{"formula": "ScCuSrS₃", "sg": "Cmcm, #63", "xc": "DFT (r2SCAN)", "Fröhlich α (electrons)": 1.60, "electron polaron binding energy E_p [meV]": 58, "m*_pol (electron) [m₀]": 1.1, "α_h": 1.61, "stabilisation energy of the hole polaron [meV]": 58, "polaron effective mass m_p* (holes) [m₀]": 0.99}
{"formula": "CdGa4P4S", "sg": "R3m", "case": "+0.75% biaxial strain in the (10-10) plane", "xc": "DFT (r2SCAN)", "strain-induced change in total energy [meV/atom]": 1.071, "direction-averaged in-plane stress σ_ip (positive for tension) [GPa]": 1.265}
{"formula": "Ca₂SiF₈", "sg": "C2/m, #12", "xc": "DFT (r2SCAN)", "elastic tensor component C46 [GPa]": 13.3}
{"formula": "orthorhombic caesium lead chloride", "sg": "Pnma, #62", "xc": "r2SCAN+rVV10", "elastic tensor component C11 [GPa]": 34.6, "elastic tensor component C12 [GPa]": 16.9, "elastic tensor component C13 [GPa]": 22.3, "elastic tensor component C22 [GPa]": 45.6, "elastic tensor component C23 [GPa]": 19.1, "elastic tensor component C33 [GPa]": 23.6}
{"formula": "AlGaBaTe₄", "sg": "P4/nbm, #125", "xc": "PET-OMat-S+D3(BJ) (machine-learned potential)", "remark": "without LO-TO splitting", "highest-frequency Γ mode without LO–TO splitting [cm⁻¹]": 326}
{"formula": "GaAg₂BSe₄", "sg": "I4̄, #82", "xc": "r2SCAN+rVV10, harmonic", "lowest phonon frequency at cell-doubling wave vectors from r2SCAN (negative values denote imaginary modes) [cm⁻¹]": 23, "r2SCAN wavenumber of the highest optical mode at Γ excluding the non-analytical term [cm⁻¹]": 545, "r2SCAN frequency of the lowest optical mode at Γ (negative values denote imaginary frequencies) [cm⁻¹]": 16, "maximum phonon frequency (r2SCAN) [cm⁻¹]": 573}
{"formula": "Y5CTe5", "sg": "C2/m", "xc": "r2SCAN+rVV10", "N(E_F) with SOC [per eV per atom]": 0.26}
{"formula": "SnIn₂Ca₅", "sg": "I4/mcm, #140", "xc": "DFT (r2SCAN)", "modulus of rigidity (G) [GPa]": 17.8, "elastic modulus (E) [GPa]": 44.7, "Poisson ratio": 0.25, "crystallographic density D_x [g cm⁻³]": 3.51, "bulk modulus [GPa]": 29.6, "universal anisotropy factor A_U": 1.0}
{"formula": "Zn₃Sr₂O₅", "sg": "Immm, #71", "xc": "HISS", "computed band gap E_g [eV]": 2.79}
{"formula": "ordered Cd₀.₆₂₅Hg₀.₃₇₅S₀.₈₇₅Te₀.₁₂₅", "sg": "Cm, #8", "xc": "CAM-B3LYP", "computed band gap E_g [eV]": 3.69}
{"formula": "V₂CaO₄", "sg": "P1, #1", "xc": "r2SCAN+U", "incompressibility [GPa]": 152}
{"formula": "Li2B", "sg": "R-3m", "xc": "hybrid DFT (HSE06)", "electronic density of states near the Fermi level (within about 0.2 eV) [states/eV per atom]": 0.227}
{"formula": "hauerite (manganese disulphide)", "case": "temperature: 300 K", "xc": "DFT (r2SCAN)", "100 × F_cubic/F_harmonic at classical thermal displacements": 21, "percentage contribution of four-phonon processes to the scattering of heat-carrying phonons": 6, "percentage contribution of tunneling to thermal conductivity": 5}
{"formula": "In₃Sc₂Y", "sg": "P4/mmm, #123", "xc": "DFT (r2SCAN)", "In 5p orbital occupancy per atom": 2.3, "centre of gravity of the occupied In 5p states with respect to the Fermi energy [eV]": -2.63}
{"formula": "TiAlYO₅", "sg": "Pbam, #55", "case": "conduction-band electrons", "xc": "HSE06 + SOC", "maximum S²σ/τ at 300 K [×10¹⁰ W/(m K² s)]": 5.0, "maximum S²σ/τ at 600 K [×10¹⁰ W/(m K² s)]": 11, "maximum S²σ/τ at 900 K [×10¹⁰ W/(m K² s)]": 14}
{"formula": "ordered IrTeBr₀.₅Cl₀.₅", "sg": "Pmm2, #25", "xc": "r2SCAN+rVV10", "solar absorptance of an opaque sample [%]": 58, "width of the photon-energy range with hyperbolic dispersion [eV]": 1.12, "avg. Im ε_inter for λ from 800 to 2500 nm": 21}
{"formula": "InAuMg₄", "sg": "Pmmm, #47", "xc": "DFT (r2SCAN)", "modulus of rigidity (G) [GPa]": 25.3, "elastic modulus (E) [GPa]": 63.8, "Poisson ratio": 0.26, "crystallographic density D_x [g cm⁻³]": 5.10, "bulk modulus [GPa]": 39.3, "universal anisotropy factor A_U": 1.8}
{"formula": "titanite-type CaGe₂O₅", "sg": "C2/c, #15", "case": "temperature: 600 K", "xc": "DFT (r2SCAN)", "median phonon mean free path for heat conduction [nm]": 11, "κ-weighted median phonon speed [km/s]": 3.8, "median relaxation time of heat-carrying phonons [ps]": 2.3}
{"formula": "a-Ga₀.₆Hf₀.₄O₁.₇/GaN heterojunction", "xc": "r2SCAN with hybrid band edges", "remark": "a learned potential made the glass", "hole injection barrier [eV]": 1.124}
{"formula": "PtK₂RbO₄", "sg": "I4̄m2, #119", "xc": "DFT (r2SCAN)", "energy separation to the next valence band of the same spin [eV]": 0.25}
{"formula": "MnCrVGe", "sg": "F4̄3m, #216", "case": "(110) surface plane, thickness t = 4.1 Å", "xc": "DFT (PBEsol)", "remark": "doubtful", "work function [eV]": 4.55}
{"formula": "IrBa₃O₇", "sg": "P4/mbm, #127", "case": "(301) surface plane", "xc": "DFT (r2SCAN)", "surface energy per unit area [J/m2]": 0.57}
{"formula": "RhCo₂Si₂", "sg": "P4/mbm, #127", "xc": "DFT (r2SCAN)", "volume per atom [Å³ per atom]": 11.3}
{"formula": "Sc₅AgS₈", "sg": "F4̄3m, #216", "xc": "DFT (r2SCAN)", "Raman shift Δν̃ of the most intense peak [cm⁻¹]": 374, "percent area of the most intense Raman band": 28, "Raman efficiency of the strongest peak [×10⁻⁹ per cm per sr]": 1200, "summed Raman efficiency ΣS_i (all peaks) [×10⁻⁹ per cm per sr]": 4400, "⟨ε_∞⟩": 6.62}